DFT results

SmMn6Sn6 [P6/mmm] was studied in DFT-r2SCAN, where its DOS at the Fermi level equals 0.55 per eV per atom.
WCrP [Pnma] was studied in DFT-r2SCAN, where its DOS at the Fermi level equals 0.56 per eV per atom.
Ag3SnF8 [C222] was studied in DFT-r2SCAN, where its DOS at the Fermi level equals 0.44 per eV per atom.
Ca2PdSi [P21/m] was studied in DFT-r2SCAN, where its DOS at the Fermi level equals 0.28 per eV per atom.
Within DFT-r2SCAN, MnInCr4S8 [F-43m] is found to have a DOS at the Fermi level of 0.34 per eV per atom.
Within DFT-r2SCAN, MnZn6Ga2 [C2/m] is found to have a DOS at the Fermi level of 0.26 per eV per atom.
Ca3Ag2In [P4/mmm] was studied in DFT-r2SCAN, where its DOS at the Fermi level equals 0.58 per eV per atom.
Nb5Mn3 [P4/mmm] was studied in DFT-r2SCAN, where its DOS at the Fermi level equals 0.46 per eV per atom.